When C4 Sc8 Zn1 in C2/m, #12 is calculated with DFT (r2SCAN), the cell volume per atom is 17.1 Å^3/atom. We ran r2SCAN + spin-orbit coupling on holes in As2Te2S in R-3m (remark: The undoped crystal's own electrons and holes change the coefficient by 10 μV/K or more up to 10¹⁸ per cm³ at 600 K and up to 10¹⁹ at 900 K, and the second set's often at heavier doping and lower temperature too. Those values hang on the gap, and on giving electrons and holes the same relaxation time. r2SCAN usually makes a gap too narrow. HSE06 gives these bands a gap of 0.81 eV) and found that its (S²σ/τ)_max at T = 300 K is 28 ×10¹⁰ W/(m K² s), its (S²σ/τ)_max at T = 600 K is 74 ×10¹⁰ W/(m K² s) and its (S²σ/τ)_max at T = 900 K is 110 ×10¹⁰ W/(m K² s).